Simulation summary

At the r2SCAN+DMFT at 600 K with a fixed double counting level, Mg<sub>9</sub>CoPd<sub>2</sub>Au<sub>6</sub> (P-31m) (double counting: fixed, bands: r2scan, kelvin: 600) shows a relative DMFT spectral weight of the magnetic ions at the poorer gap edge (taken as 0 for no gap or a gap set by a wide band) of 0.00 %.
At the HSE06+SOC level, electrons in Hg3BeTe4 (I-42m) shows a max. power factor/τ (T = 300 K) of 0.91 ×10¹⁰ W/(m K² s), a max. power factor/τ (T = 600 K) of 3.0 ×10¹⁰ W/(m K² s) and a max. power factor/τ (T = 900 K) of 9.7 ×10¹⁰ W/(m K² s).
At the M06 level, γ-Si3N4 (Fd-3m) (+0.8% uniaxial strain along [001]) shows a computed E<sub>g</sub> of 5.7 eV. Experimentally, unstrained Si3N4 (γ, spinel, Fd-3m) has a band gap of 5.05 eV (direct).
According to r2SCAN, Zr<sub>2</sub>B (I4/mcm) has a volume of 16 Å³/atom.
At the r2SCAN level, HfVCr4 (F-43m) shows a 400–700 nm absorption cross section per volume of a sphere in water in the small-particle limit of 7.7 μm²/μm³ and a 700–1350 nm absorption cross section per volume of a sphere in water in the small-particle limit of 2.1 μm²/μm³.
According to r2SCAN+rVV10, cubic ScPdSb(110) grown on tetragonal Ga<sub>2</sub>Te<sub>5</sub>(101) has a work of separation of 1.16 J/m², a minimum interfacial distance of 2.65 Å and an interfacial dipole shift of -0.360 eV.
At the r2SCAN+rVV10 level, Ba8RhPd2 (C2/m) shows an average Bader volume per Ba atom of 49.6 Å^3, an average Bader volume per Rh atom of 40.6 Å^3 and an average Bader volume per Pd atom of 41.8 Å^3.
According to PBEsol, IrAsTe (P2<sub>1</sub>/c) has a volume of 20 Å³/atom.
According to r2SCAN, KCrSe2 (R3m) has an effective valence band density of states (300 K) of 1.9e+20 cm^-3, an energy separation to the next valence band of the same spin of 0.00 eV and a separation of the valence-band edges of the two spin channels of 0.12 eV.
According to r2SCAN, CuAgBi2O4 (C2/m) has a volume of 17 Å³/atom.
According to r2SCAN with HSE06 band edges, a Pm atom occupying a Ca lattice site (PmCa) in calcium indium sulfide (Cccm) (under the most favorable growth conditions for the defect) (remark: further charges may be stable) has a formation energy for E<sub>F</sub> in the middle of the band gap of -0.25 eV.
At the PBEsol+SOC level, TaW (Pm-3m) shows a resistivity ρ at 300 K of 6 micro-ohm cm.